DFT results

Task: estimate the r2SCAN with spin–orbit coupling result for electrons in CuIrSiS4 (Imma).
Answer: thermoelectric power (TEP) at room temperature with doping of 1e+18 per cubic centimetre -400 uV/K, thermoelectric power (TEP) at room temperature with doping of 1e+19 per cubic centimetre -211 uV/K, thermoelectric power (TEP) at room temperature with doping of 1e+20 per cubic centimetre -77 uV/K and thermoelectric power (TEP) at room temperature with doping of 1e+21 per cubic centimetre -57 uV/K

Q: What does HSE06 with spin–orbit coupling give for hole transport in Ag2GaAlSe4 (I-4, tetragonal)?
A: The thermoelectric power (TEP) at room temperature with doping of 1e+18 per cubic centimetre is 470 uV/K, the thermoelectric power (TEP) at room temperature with doping of 1e+19 per cubic centimetre is 282 uV/K, the thermoelectric power (TEP) at room temperature with doping of 1e+20 per cubic centimetre is 142 uV/K and the thermoelectric power (TEP) at room temperature with doping of 1e+21 per cubic centimetre is 74 uV/K.

Task: estimate the r2SCAN with spin–orbit coupling result for electrons in Ag2CdSnSeS3 (Cm) (remark: The undoped crystal's own electrons and holes change the coefficient by 10 μV/K or more up to 10¹⁸ per cm³ at 900 K, and the second set's often at heavier doping and lower temperature too. Those values hang on the gap, and on giving electrons and holes the same relaxation time. r2SCAN usually makes a gap too narrow. HSE06 gives these bands a gap of 1.14 eV).
Answer: thermoelectric power (TEP) at room temperature with doping of 1e+18 per cubic centimetre -223 uV/K, thermoelectric power (TEP) at room temperature with doping of 1e+19 per cubic centimetre -80 uV/K and thermoelectric power (TEP) at room temperature with doping of 1e+20 per cubic centimetre -26 uV/K

Task: estimate the HSE06 with spin–orbit coupling result for hole transport in Ag2CdSiTeS3 (Cm, monoclinic).
Answer: thermoelectric power (TEP) at room temperature with doping of 1e+18 per cubic centimetre 567 uV/K, thermoelectric power (TEP) at room temperature with doping of 1e+19 per cubic centimetre 370 uV/K, thermoelectric power (TEP) at room temperature with doping of 1e+20 per cubic centimetre 186 uV/K and thermoelectric power (TEP) at room temperature with doping of 1e+21 per cubic centimetre 53 uV/K

Task: estimate the HSE06 with spin–orbit coupling result for hole transport in Cu2B2SeS3 (C2, monoclinic).
Answer: thermoelectric power (TEP) at room temperature with doping of 1e+18 per cubic centimetre 454 uV/K, thermoelectric power (TEP) at room temperature with doping of 1e+19 per cubic centimetre 263 uV/K, thermoelectric power (TEP) at room temperature with doping of 1e+20 per cubic centimetre 119 uV/K and thermoelectric power (TEP) at room temperature with doping of 1e+21 per cubic centimetre 63 uV/K

Q: What does r2SCAN with spin–orbit coupling give for hole transport in SrSnTa2O7 (I-4m2, tetragonal) (remark: The undoped crystal's own electrons and holes change the coefficient by 10 μV/K or more up to 10¹⁸ per cm³ at 600 K and up to 10¹⁹ at 900 K, and the second set's often at heavier doping and lower temperature too. Those values, of which some even have their sign reversed, hang on the gap, and on giving electrons and holes the same relaxation time. r2SCAN usually makes a gap too narrow. HSE06 gives these bands a gap of 1.33 eV)?
A: The thermoelectric power (TEP) at room temperature with doping of 1e+18 per cubic centimetre is 546 uV/K, the thermoelectric power (TEP) at room temperature with doping of 1e+19 per cubic centimetre is 347 uV/K, the thermoelectric power (TEP) at room temperature with doping of 1e+20 per cubic centimetre is 151 uV/K and the thermoelectric power (TEP) at room temperature with doping of 1e+21 per cubic centimetre is 22 uV/K.

Q: What does r2SCAN with spin–orbit coupling give for holes in YNbPd2Sn2 (Pmn21) (remark: The undoped crystal's own electrons and holes change the coefficient by 10 μV/K or more up to 10¹⁹ per cm³ at 600 K and up to 10²⁰ at 900 K, and the second set's often at heavier doping and lower temperature too. Those values, of which some even have their sign reversed, hang on the gap, and on giving electrons and holes the same relaxation time. HSE06 gives these bands a gap of 0.54 eV)?
A: The thermoelectric power (TEP) at room temperature with doping of 1e+18 per cubic centimetre is 546 uV/K, the thermoelectric power (TEP) at room temperature with doping of 1e+19 per cubic centimetre is 352 uV/K, the thermoelectric power (TEP) at room temperature with doping of 1e+20 per cubic centimetre is 179 uV/K and the thermoelectric power (TEP) at room temperature with doping of 1e+21 per cubic centimetre is 68 uV/K.

Task: estimate the r2SCAN with spin–orbit coupling result for CB electrons in 3R-CuGaO2.
Answer: thermoelectric power (TEP) at room temperature with doping of 1e+18 per cubic centimetre -405 uV/K, thermoelectric power (TEP) at room temperature with doping of 1e+19 per cubic centimetre -214 uV/K and thermoelectric power (TEP) at room temperature with doping of 1e+20 per cubic centimetre -69 uV/K